Calculated properties

[r2SCAN+U shifted to the HSE06 gap] SrMn(BO3)2 in R-3: refractive index at long wavelengths = 2.00, electronic permittivity = 3.99, refractive index at 589 nm = 2.09, birefringence at long wavelengths = 0.200, birefringence at 589 nm = 0.244, Abbe number = 14
[r2SCAN+rVV10 shifted to the HSE06 gap] K3PrTm2Te6 in C2/m: refractive index at long wavelengths = 2.49, electronic permittivity = 6.22, refractive index at 589 nm = 2.79, birefringence at long wavelengths = 0.177, birefringence at 589 nm = 0.319, onset of direct absorption at 1 per μm = 2.82 eV
[r2SCAN shifted to the HSE06 gap] orthorhombic Sr₂ErCu₂GaO₇ in Ima2: refractive index at long wavelengths = 2.10, electronic permittivity = 4.41, refractive index at 589 nm = 2.22, birefringence at long wavelengths = 0.312, birefringence at 589 nm = 0.434, Abbe number = 10
[r2SCAN+rVV10 shifted to the HSE06 gap] hexagonal GdScH₂Br₄ in P-6m2: refractive index at long wavelengths = 2.18, electronic permittivity = 4.76, refractive index at 589 nm = 2.27, birefringence at long wavelengths = 0.111, birefringence at 589 nm = 0.147, Abbe number = 17
[r2SCAN+U shifted to the HSE06 gap] monoclinic Tl₂Ni₂TeO₆ in C2/m: refractive index at long wavelengths = 2.33, electronic permittivity = 5.43, refractive index at 589 nm = 2.52, birefringence at long wavelengths = 0.162, birefringence at 589 nm = 0.235, onset of direct absorption at 1 per μm = 2.45 eV
[r2SCAN+U shifted to the HSE06 gap] rhombohedral Ca₂ErUO₆ in R3: refractive index at long wavelengths = 1.93, electronic permittivity = 3.72, refractive index at 589 nm = 1.96, birefringence at long wavelengths = 0.016, birefringence at 589 nm = 0.016, Abbe number = 37
[r2SCAN+U+rVV10 shifted to the HSE06 gap] tetragonal Cs₂KMn₂Br₇ in I4/mmm: refractive index at long wavelengths = 1.81, electronic permittivity = 3.28, refractive index at 589 nm = 1.85, birefringence at long wavelengths = 0.001, birefringence at 589 nm = 0.002, Abbe number = 28
[r2SCAN+U shifted to the HSE06 gap] trigonal KSrUCl₆ in P-31c: refractive index at long wavelengths = 1.64, electronic permittivity = 2.68, refractive index at 589 nm = 1.67, birefringence at long wavelengths = 0.029, birefringence at 589 nm = 0.032, Abbe number = 24
[r2SCAN+rVV10 shifted to the HSE06 gap] cubic SiAs₄Se₈ in F-43m: refractive index at long wavelengths = 3.71, electronic permittivity = 13.8, refractive index at 589 nm = 4.87, onset of direct absorption at 1 per μm = 1.76 eV, calculated onset above band gap = 0.73 eV, onset of direct absorption at 10 per μm = 1.98 eV
[r2SCAN shifted to the HSE06 gap] monoclinic GdBiO₃ in Cm: refractive index at long wavelengths = 2.09, electronic permittivity = 4.37, refractive index at 589 nm = 2.15, birefringence at long wavelengths = 0.044, birefringence at 589 nm = 0.045, Abbe number = 25
[r2SCAN+U+rVV10 shifted to the HSE06 gap] RbBiVI6 in P312: refractive index at long wavelengths = 2.16, electronic permittivity = 4.67, refractive index at 589 nm = 2.30, birefringence at long wavelengths = 0.089, birefringence at 589 nm = 0.124, Abbe number = 9.9
[r2SCAN shifted to the HSE06 gap] monoclinic Li₂CaUSe₄ in P2/m: refractive index at long wavelengths = 2.31, electronic permittivity = 5.34, refractive index at 589 nm = 2.44, birefringence at long wavelengths = 0.142, birefringence at 589 nm = 0.212, onset of direct absorption at 1 per μm = 2.71 eV
[r2SCAN+rVV10 shifted to the HSE06 gap] monoclinic AgGa₅Te₈ in C2: refractive index at long wavelengths = 3.12, electronic permittivity = 9.73, refractive index at 589 nm = 3.82, birefringence at long wavelengths = 0.058, birefringence at 589 nm = 0.051, onset of direct absorption at 1 per μm = 1.55 eV
[r2SCAN+U+rVV10 shifted to the HSE06 gap] triclinic C₆H₁₂K₂MnN₈O₁₆ in P-1: refractive index at long wavelengths = 1.81, electronic permittivity = 3.27, refractive index at 589 nm = 1.93, birefringence at long wavelengths = 0.577, birefringence at 589 nm = 0.787, onset of direct absorption at 1 per μm = 2.45 eV
[r2SCAN+rVV10 shifted to the HSE06 gap] La2S3 in P21/m: refractive index at long wavelengths = 2.45, electronic permittivity = 6.02, refractive index at 589 nm = 2.62, birefringence at long wavelengths = 0.031, birefringence at 589 nm = 0.035, onset of direct absorption at 1 per μm = 2.77 eV [experiment: La2S3 (γ, Th3P4-defect structure, I-43d): refractive index 2.8 (at 550 nm), electronic permittivity 7]
[r2SCAN+U+rVV10 shifted to the HSE06 gap] orthorhombic FeScO₂Br₂ in Pmm2: refractive index at long wavelengths = 2.11, electronic permittivity = 4.44, refractive index at 589 nm = 2.23, birefringence at long wavelengths = 0.229, birefringence at 589 nm = 0.302, Abbe number = 9.9
[r2SCAN shifted to the HSE06 gap+SOC] Na2UO4 in Cmmm: refractive index at long wavelengths = 1.77, electronic permittivity = 3.14, refractive index at 589 nm = 1.81, birefringence at long wavelengths = 0.248, birefringence at 589 nm = 0.278, Abbe number = 29
[r2SCAN shifted to the HSE06 gap] orthorhombic BaSb₂Xe₅F₂₂ in Fmmm: refractive index at long wavelengths = 1.56, electronic permittivity = 2.43, refractive index at 589 nm = 1.58, birefringence at long wavelengths = 0.200, birefringence at 589 nm = 0.217, Abbe number = 42
[r2SCAN shifted to the HSE06 gap] cubic K₄SrPu₃O₁₂ in Im-3m: refractive index at long wavelengths = 2.21, electronic permittivity = 4.89, refractive index at 589 nm = 2.69, onset of direct absorption at 1 per μm = 2.28 eV, calculated onset above band gap = 0.21 eV, onset of direct absorption at 10 per μm = 2.30 eV
[r2SCAN+U shifted to the HSE06 gap] tetragonal BaLaNiRuO₆ in I-4: refractive index at long wavelengths = 2.42, electronic permittivity = 5.84, refractive index at 589 nm = 2.59, birefringence at long wavelengths = 0.039, birefringence at 589 nm = 0.037, onset of direct absorption at 1 per μm = 2.66 eV
[r2SCAN shifted to the HSE06 gap] monoclinic Zr₂OS₃ in C2/m: refractive index at long wavelengths = 2.76, electronic permittivity = 7.61, refractive index at 589 nm = 3.13, birefringence at long wavelengths = 0.207, birefringence at 589 nm = 0.420, onset of direct absorption at 1 per μm = 2.19 eV
[r2SCAN+rVV10 shifted to the HSE06 gap] cubic La₃Cu₃Bi₄ in I-43d: refractive index at long wavelengths = 4.88, electronic permittivity = 23.8, refractive index at 589 nm = 4.61, onset of direct absorption at 1 per μm = 0.77 eV, calculated onset above band gap = 0.23 eV, onset of direct absorption at 10 per μm = 1.21 eV
[r2SCAN+rVV10 shifted to the HSE06 gap] tetragonal BaIn₂Te₄ in I4/m: refractive index at long wavelengths = 2.81, electronic permittivity = 7.87, refractive index at 589 nm = 3.29, birefringence at long wavelengths = 0.224, birefringence at 589 nm = 0.345, onset of direct absorption at 1 per μm = 2.40 eV
[r2SCAN+rVV10 shifted to the HSE06 gap] triclinic C₂₆H₃₂Cl₂N₄NiO₂ in P-1: refractive index at long wavelengths = 1.77, electronic permittivity = 3.15, refractive index at 589 nm = 1.81, birefringence at long wavelengths = 0.142, birefringence at 589 nm = 0.155, Abbe number = 28
[r2SCAN+rVV10 shifted to the HSE06 gap] monoclinic NaRhCl₄ in C2/c: refractive index at long wavelengths = 1.97, electronic permittivity = 3.90, refractive index at 589 nm = 2.05, birefringence at long wavelengths = 0.109, birefringence at 589 nm = 0.140, Abbe number = 15
[r2SCAN+rVV10 shifted to the HSE06 gap] brucite magnesium hydroxide: refractive index at long wavelengths = 1.56, electronic permittivity = 2.43, refractive index at 589 nm = 1.57, birefringence at long wavelengths = 0.036, birefringence at 589 nm = 0.033, Abbe number = 73 [experiment: refractive index 1.56 (brucite, at 589.3 nm), electronic permittivity 2.5 (brucite, single crystal, along c, square of measured refractive index), size of the birefringence 0.021 (brucite, optically positive)]
[r2SCAN+rVV10 shifted to the HSE06 gap] triclinic K₂AtBr₅ in P-1: refractive index at long wavelengths = 2.14, electronic permittivity = 4.56, refractive index at 589 nm = 2.55, birefringence at long wavelengths = 0.931, birefringence at 589 nm = 1.748, onset of direct absorption at 1 per μm = 2.48 eV
[r2SCAN+U shifted to the HSE06 gap] Rb2NiSnF6 in Fm-3m: refractive index at long wavelengths = 1.66, electronic permittivity = 2.75, refractive index at 589 nm = 1.69, Abbe number = 25, onset of direct absorption at 1 per μm = 4.63 eV, calculated onset above band gap = 0.18 eV
[r2SCAN+rVV10 shifted to the HSE06 gap] hexagonal ordered Ba₀.₂₅Ca₀.₇₅Se in P6₃/mmc: refractive index at long wavelengths = 2.25, electronic permittivity = 5.08, refractive index at 589 nm = 2.37, birefringence at long wavelengths = 0.036, birefringence at 589 nm = 0.055, Abbe number = 14
[r2SCAN shifted to the HSE06 gap] monoclinic Pb₂(CN₂)Cl₂ in C2/m: refractive index at long wavelengths = 2.20, electronic permittivity = 4.85, refractive index at 589 nm = 2.30, birefringence at long wavelengths = 0.411, birefringence at 589 nm = 0.475, Abbe number = 16
[r2SCAN+rVV10 shifted to the HSE06 gap] monoclinic K₃La₂PrS₆ in C2/m: refractive index at long wavelengths = 2.15, electronic permittivity = 4.61, refractive index at 589 nm = 2.25, birefringence at long wavelengths = 0.118, birefringence at 589 nm = 0.146, Abbe number = 14
[r2SCAN shifted to the HSE06 gap] monoclinic LuBiO₄ in P2/c: refractive index at long wavelengths = 2.35, electronic permittivity = 5.54, refractive index at 589 nm = 2.68, birefringence at long wavelengths = 0.166, birefringence at 589 nm = 0.229, onset of direct absorption at 1 per μm = 2.09 eV